Calculated properties

the junction between InAsP (68.75% P) and HgCdS (6.25% Hg) grown on InP(110) was studied in HSE06 + SOC, where its hole barrier from the first layer into the second equals 1.061 eV, its calculated first layer's gap equals 1.043 eV and its calculated second layer's gap equals 1.957 eV. The Mössbauer signal from 237Np nuclei in K3TlNp2Te6 [C2/m] was studied in r2SCAN+rVV10, where its isomer shift against NpAl2 (Np) equals 10 mm/s. Within r2SCAN+rVV10, LaAsSe [Pnma] is found to have a permittivity at 633 nm (ε1) of 11 and a permittivity at 633 nm (ε2) of 7.5. MgGa12O19 [R-3] was studied in r2SCAN, where its volume equals 10.4 Å³ per atom. PdTe2 [P-3m1] was studied in r2SCAN+rVV10, where its interband ε2 (0.5 eV) equals 82, its interband ε2 (0.75 eV) equals 57, its interband ε2 (1 eV) equals 46, its interband ε2 (1.25 eV) equals 42, its interband ε2 (1.5 eV) equals 43 and its interband ε2 (2 eV) equals 21. Within r2SCAN+rVV10, a Ba2MgAl2As4(20-1) slab [C2/m] (a half-occupied layer of Mg termination above As) is found to have a surface energy of 0.57 J/m². ordered AlAs0.8Sb0.2 [R3m] (at the lattice parameters of Ga5As4Sb) was studied in HISS+SOC, where its calculated smallest direct gap equals 1.845 eV. Within PET-MAD-S 1.6 (machine-learned potential), LaMgHfAs3 [P21/m] is found to have a lowest optical phonon at the zone centre (negative if imaginary) of 42.71 cm⁻¹. NiSnTeO6 [P-31c] was studied in r2SCAN+U, where its sizes of spin moments (with spin-orbit coupling, Ni) equals 1.69 μB. Within r2SCAN, SrAgF5 [C2/c] is found to have a largest spin moment within a sphere of 0.83 μB and a best other order less best altermagnet of -2.7 meV per magnetic atom. SrSF [Cmce] was studied in r2SCAN, where its quadrupole coupling size (S) equals 44.7 MHz, its highest NQR line (S) equals 22.4 MHz, its field gradient Vzz (F) equals -0.67 ×10²¹ V/m² and its field gradient's asymmetry (F) equals 0.46. In experiments on Li4CdGe2S7 (Cc), the band gap is 3.6 eV (monoclinic, approximate). Li4CdGe2S7 [Cc] was studied in r2SCAN, where its calculated band gap equals 3.09 eV. Within r2SCAN + SOC, hole carriers in LiErS2 [R-3m] is found to have a highest power factor over relaxation time (300 K) of 9.4 ×10¹⁰ W/(m K² s), a highest power factor over relaxation time (600 K) of 29 ×10¹⁰ W/(m K² s) and a highest power factor over relaxation time (900 K) of 54 ×10¹⁰ W/(m K² s). Within r2SCAN, Nd2Co3Ge5 [Ibam] is found to have an energy of formation of -0.53 eV per atom. Within r2SCAN, Tl6RuO6 [R-3] is found to have a field gradient Vzz (Tl) of 19.2 ×10²¹ V/m², a field gradient's asymmetry (Tl) of 0.61, a field gradient Vzz (Ru) of 1.09 ×10²¹ V/m², a field gradient's asymmetry (Ru) of 0.00, a quadrupole coupling size (Ru) of 12.1 MHz and a highest NQR line (Ru) of 3.64 MHz. MgTe [R-3m] was studied in r2SCAN+rVV10, where its exfoliation energy equals 6.9 meV/Å², its exfoliation energy equals 32 meV/atom and its exfoliation energy from a better stacking equals 12.7 meV/Å². The (110) surface of K3In2AlTe6 [I4/mcm] was studied in r2SCAN+rVV10 (remark: may be polar), where its surface energy equals 0.62 J/m². Within r2SCAN+U, AgTi(SO4)2 [C2/m] is found to have a field gradient Vzz (S) of -2.99 ×10²¹ V/m², a field gradient's asymmetry (S) of 0.28, a quadrupole coupling size (S) of 5.02 MHz and a highest NQR line (S) of 2.54 MHz. Rb2CdSnBr6 [R-3] was studied in r2SCAN+rVV10, where its electron mass (in the ab plane) equals 0.33 m_e and its electron mass (along c) equals 0.37 m_e. Within r2SCAN, Ba2Zn2Sn [Cmmm] is found to have a states at the Fermi level per eV per atom of its element (Ba 5d) of 0.56, a states at the Fermi level per eV per atom of its element (Zn 3d) of 0.004, a states at the Fermi level per eV per atom of its element (Sn 5s) of 0.027 and a states at the Fermi level per eV per atom of its element (Sn 5p) of 0.58. Within r2SCAN shifted to the HSE06 gap, Rb2BaIrO5 [Immm] is found to have a refractive index at long wavelengths of 2.29, an electronic permittivity of 5.25, a refractive index at 589 nm of 2.82, a birefringence at long wavelengths of 0.250, a birefringence at 589 nm of 0.937 and an onset of direct absorption at 1 per μm of 2.10 eV. Within r2SCAN, Ba2P6O17 [P21/c] is found to have an energy above hull of 28 meV/atom, a cohesive energy of 5.45 eV/atom and a density of 2.68 g/cm³. BaNiSn2Ge [I4mm] was studied in r2SCAN, where its permittivity at 633 nm (ε1) equals -2.4 and its permittivity at 633 nm (ε2) equals 25. Ni2PdF8 [C2/m] was studied in r2SCAN+U, where its hole mass (along b) equals 6.0 m_e, its hole mass (at 16° from the normal to the bc plane) equals 11 m_e and its hole mass (at 16° from c) equals 17 m_e.